First-principles data

Compound, Space group, Functional, Result
tetragonal BaN2, I4/mmm, "a learned potential, harmonic, on a structure that the potential relaxed and DFT didn't", "upper-to-lower edge frequency ratio of the lowest phonon band gap (machine-learning potential, 1 if no gap) 1.67; ZPE (MLIP) 64.4 meV/atom; vibrational entropy at 298 K from a machine-learning potential 78.6 J/(mol K)"
Zr3ReIn2, P4/mmm, "PET-OMAD, harmonic (on a structure that the potential relaxed and DFT didn't)", "upper-to-lower edge frequency ratio of the lowest phonon band gap (machine-learning potential, 1 if no gap) 1; ZPE (MLIP) 26.1 meV/atom; vibrational entropy at 298 K from a machine-learning potential 222.0 J/(mol K); lattice specific heat Cv at 298 K (harmonic phonons, ML potential) 143.4 J/(mol K)"